Calculated properties

## tetragonal CsAg5Te3 (P42/mnm)
HSE06 results
unit cell volume: 1029 Å³
number of formula units Z: 4
volume per atom: 28.59 Å³

## orthorhombic Ca2ThTeS3 (Amm2)
PBEsol results
unit cell volume (Z = 2): 389.3 Å³

## Au2AgZn (P4/mmm)
r2SCAN results
conventional cell volume (4 atoms): 66.16 Å³
volume per atom: 16.54 Å³

## trigonal Ge3S2Se3Te (P3m1)
r²SCAN+rVV10 results
cell volume (Z = 1): 202.8 Å³
volume per atom: 22.54 Å³